Calculated properties

| Formula | Symmetry | Case | Method | Work function [eV] |
|---|---|---|---|---|
| Y3NiRh2 | P-3m1 | (10-10) surface, no spin | r2SCAN | 3.06 |
| VZn₂ (0001) surface | P6/mmm | - | r2SCAN+D4 | 3.39 |
| LaMnIrSi₂ (001) surface | I-4m2 | terminated by a half-occupied layer of La, with Si beneath | r2SCAN | 1.94 |
| CoGa2 | P4/mmm | (111) surface, no spin | r2SCAN+rVV10 | 4.85 |
| Ca₂MgRh₄Ge₃ (101) surface | P-4m2 | terminated by 2 Ca, with RhGe beneath | r2SCAN | 2.45 |
| CaPd₄Ag (110) surface | F-43m | CaPd₂Ag-terminated, with 2 Pd beneath | r2SCAN | 3.76 |
| La₄Se₃S (110) surface | Cmmm | SeS-terminated, with 2 La beneath | r2SCAN+rVV10 | 5.19 |
| InBi | P63mc | (10-11) surface, ending in half a plane of In over In and Bi | r2SCAN+rVV10 | 4.44 |